Compound & Space group & Theory & Unit-cell volume (64 atoms) [Å³] & Volume per atom [Å³] \\
\hline
Cs₆Lu₈O₁₂(O₂)₃ & P1̄ & r2SCAN0 & 1162 & 18.16 \\